DFT results

At the r²SCAN level, InPt8Y3 (R3m) shows an absorptive part of the interband relative permittivity at 0.5 eV of 67, an absorptive part of the interband relative permittivity at 0.75 eV of 41, an absorptive part of the interband relative permittivity at 1 eV of 26, an absorptive part of the interband relative permittivity at 1.25 eV of 22, an absorptive part of the interband relative permittivity at 1.5 eV of 24 and an absorptive part of the interband relative permittivity at 2 eV of 28.
At the r²SCAN level, InCu4Tb (F-43m) shows an orbital-resolved DOS at EF for Tb 5d (eV⁻¹ per Tb atom) of 0.058, an orbital-resolved DOS at EF for Cu 3d (eV⁻¹ per Cu atom) of 0.010, an orbital-resolved DOS at EF for In 5s (eV⁻¹ per In atom) of 0.00 and an orbital-resolved DOS at EF for In 5p (eV⁻¹ per In atom) of 0.080.
According to r²SCAN, PdMnYSi2 (I-4m2) has a Curie-Weiss temperature θCW of -130 K.
At the r²SCAN level, Zn2Rh4FeZr (P4/mmm) shows a magnetic moment of 0.54 Bohr magnetons per atom.
At the r2SCAN+U level, TlNiInF6 (P312) shows a cell volume per atom of 17.3 Å^3/atom.
At the r²SCAN level, Ni5S4 (I-42m) shows an absorptive part of the interband relative permittivity at 0.5 eV of 104, an absorptive part of the interband relative permittivity at 0.75 eV of 65, an absorptive part of the interband relative permittivity at 1 eV of 36, an absorptive part of the interband relative permittivity at 1.25 eV of 20, an absorptive part of the interband relative permittivity at 1.5 eV of 12 and an absorptive part of the interband relative permittivity at 2 eV of 9.7.
At the r²SCAN level, HfZn2O4 (C2/m) (at T = 600 K) shows a phonon frequency at 50% of cumulative κ_lat (grain size 100 nm) of 70 1/cm and a phonon frequency at 90% of cumulative κ_lat (grain size 100 nm) of 247 1/cm.
According to r²SCAN, CuCaGe2 (Cmcm) has an unscreened Drude plasma energy of 4.98 eV, an unscreened plasma energy (minimum over polarisation directions) of 1.96 eV, an energy of the lowest plasmon mode of 14.90 eV, an absorptance averaged over the solar spectrum in the opaque limit of 43 %, a daylight transmittance of a 10 nm film of 35 % and a width of the photon-energy range with hyperbolic dispersion of 0.00 eV.
According to HSE06, Hg2MgTe3 (100) (Imm2) (thickness t = 9.2 Å) has a surface electron affinity (EA) of 3.86 eV.
At the r²SCAN level, LaRuIn4 (Pmma) shows an EFG tensor eigenvalue Vzz for La of 7.21 ×10²¹ V/m², a La quadrupolar asymmetry parameter ηQ of 0.91, a La quadrupolar coupling constant CQ (absolute value) of 35.9 MHz and a highest-frequency La NQR line of 7.01 MHz.
At the r²SCAN level, Fe3MnZr2 (10-14) (R-3m) shows an E_surf of 2.35 J/m2.
At the r²SCAN level, Pd3Hf2 (Cmcm) shows an unscreened Drude plasma energy of 4.10 eV, an unscreened plasma energy (minimum over polarisation directions) of 3.41 eV, an energy of the lowest plasmon mode of 11.66 eV, an absorptance averaged over the solar spectrum in the opaque limit of 49 %, a daylight transmittance of a 10 nm film of 45 % and a width of the photon-energy range with hyperbolic dispersion of 0.00 eV.
According to PET-OMAD-S (machine-learned potential), Zn5Hg2S4Se3 (R3m) has a ΔEf of -0.56 eV atom⁻¹.
According to r2SCAN+U+rVV10, RhNiTlCl6 (P312) has a number of 6s electrons per thallium atom in filled states of 2.0, a DOS-weighted average of E − E_VBM over occupied Tl 6s states of -3.35 eV, a number of 6p electrons per thallium atom in filled states of 0.7, a number of 3d electrons per nickel atom in filled states of 8.3, a DOS-weighted average of E − E_VBM over occupied Ni 3d states of -3.60 eV and a number of 4d electrons per rhodium atom in filled states of 7.6.
At the r2SCAN+rVV10 shifted to the HSE06 gap level, LiRb2AsS4 (Fddd) shows a zero-frequency electronic refractive index of 1.95, a high-frequency relative permittivity of 3.80, an optical constant n at 589 nm of 2.01, a birefringence Δn at long wavelengths of 0.026, an optical anisotropy Δn (589 nm) of 0.029 and a reciprocal dispersive power of 19.
According to HSE06, ScGdO3 (Pnma) (ε_[100] = +3%, uniaxial) has a lowest optical-branch frequency at the BZ center (negative for an imaginary mode) of 81.26 1/cm.
At the a dielectric-dependent hybrid with spin–orbit coupling level, the SrZrxGe1−xO3 (x = 0.75)–BiYO3 heterointerface, strained to LaInO3 (001) shows a valence-band offset (first layer minus the second layer) of -1.25 eV, a calculated band gap Eg of the first layer of 5.91 eV and a calculated band gap Eg of the second layer of 3.60 eV.
According to a dielectric-dependent hybrid with spin–orbit coupling, the NaxAg1−xNbO3 (x = 0.5)–LaGaxIn1−xO3 (x = 0.5) heterointerface, strained to KTa0.25Nb0.75O3 (001) has a valence-band offset (first layer minus the second layer) of 0.629 eV, a calculated band gap Eg of the first layer of 2.604 eV and a calculated band gap Eg of the second layer of 5.365 eV.
At the r2SCAN+U level, MnLiCs2O4 (Cmc21) shows a square root of the per-axis mean-square displacement (MSD) of Cs at 298 K of 0.138 Å, a square root of the per-axis mean-square displacement (MSD) of Li at 298 K of 0.130 Å, a square root of the per-axis mean-square displacement (MSD) of Mn at 298 K of 0.108 Å and a square root of the per-axis mean-square displacement (MSD) of O at 298 K of 0.140 Å.
According to LDA, a sheet of GeSbTe3 (R3m) (1-layer slab) has a cleavage energy Ecl of 0.34 J/m2.
At the r²SCAN level, EuNa2SiO4 (I-42m) shows an energy above hull (E_hull) of 63 meV/atom, a cohesion energy of 5.18 eV atom⁻¹ and a D_calc of 4.64 g/cm3.
According to r²SCAN, Rh3Ti2Zr (P4/mmm) has a stiffness coefficient c11 of 243 GPa, a stiffness coefficient c12 of 164 GPa, a stiffness coefficient c13 of 140 GPa, a stiffness coefficient c33 of 320 GPa, a stiffness coefficient c44 of 56.3 GPa and a stiffness coefficient c66 of 55.8 GPa.
According to PBEsol+D3, Bi2GaIn (Pmm2) (using the InGaSb2 cell parameters) has an electronic DOS in a window of about ±0.2 eV centered on the Fermi energy of 0.374 states/eV per atom and an average Fermi velocity of 10.46 10⁵ m/s.
According to r2SCAN+U shifted to the HSE06 gap, CrCoCu2O4 (P-3m1) has a no(589 nm) of 2.92 and a c-axis refractive index at 589 nm of 2.66.